With GGA-PBEsol, we obtain for YbNi4Cd [F-43m] (-2% biaxial strain in the (111) plane) a DOS within ~0.2 eV of EF of 2.710 states/eV per atom, a strain energy per atom of 10.04 meV/atom and an average in-plane normal stress (+ tensile, − compressive) of -6.169 GPa.
Calculations on tetragonal TlS [I4/mcm] with HSE06 + SOC yield an intrinsic carrier conc. (T = 600 K) of 1.8e+15 per cm³ and an intrinsic carrier conc. (T = 900 K) of 1e+17 per cm³.
With r²SCAN, we obtain for glassy 69.3SnO2·20.3Al2O3·10.5Ga2O3 (remark: a learned potential made the glass) a static dielectric constant of 12.2.
Calculations on trigonal Rb6OSe2 [P-3m1] with r2SCAN+rVV10 yield a formation energy from the elements of -1.23 eV/atom.
With r²SCAN, we obtain for orthorhombic Ca3Mg9Zn2 [Immm] a plasma frequency of 5.04 eV, a vF,rms of 6.65 ×10⁵ m/s, a product of resistivity and mean free path of 13.8 ×10⁻¹⁶ Ω m², a minimum plasma frequency of 4.37 eV, a max. plasma freq. of 5.52 eV and a ρλ along the most favorable axis of 12.3 ×10⁻¹⁶ Ω m².
With r²SCAN, we obtain for orthorhombic Sc3AsSe2 [Immm] (remark: metallic, and in good metals electrons carry most of the heat) a bulk/shear modulus ratio of 1.64, a vl of 5.63 km/s, a shear wave velocity of 3.26 km/s, a Debye sound velocity vD of 3.62 km/s, a θD of 394 K and a κ_min of 0.90 W m⁻¹ K⁻¹.
Calculations on monoclinic K3MoCl6 [P21/c] with r2SCAN+U+rVV10 yield a bulk/shear modulus ratio of 2.11, a vl of 3.73 km/s, a shear wave velocity of 2.01 km/s, a Debye sound velocity vD of 2.24 km/s, a θD of 223 K and a κ_min of 0.48 W m⁻¹ K⁻¹.
Calculations on orthorhombic Zr2ScNi3 [Immm] with MACE-MPA-0 (machine-learned potential) (remark: without LO-TO splitting) yield a maximum zone-center phonon frequency (no LO-TO splitting) of 224 cm⁻¹.
With r²SCAN, we obtain for orthorhombic NbPtSi(001) [Pnma] a specific surface energy of 2.32 J m⁻².
Calculations on hexagonal YbAgBi [P63mc] with r2SCAN+rVV10 yield a bulk modulus B0 of 57 GPa.
With r²SCAN, we obtain for the 193Ir Mössbauer resonance in tetragonal La2RuIr3Ge4 [P-4m2] an average Mössbauer isomer shift (IS) referenced to iridium metal of 0.38 mm/s.
With r2SCAN with HSE06 band edges, we obtain for a vacant selenium site in monoclinic Cu2CdSiSe2S2 [C2] a (2+/0) transition level above the valence band of 0.30 eV, a (2+/0) transition level below the conduction band of 1.56 eV, a (0/-) acceptor level above the valence band of 1.73 eV and a (0/-) acceptor level below the conduction band of 0.14 eV.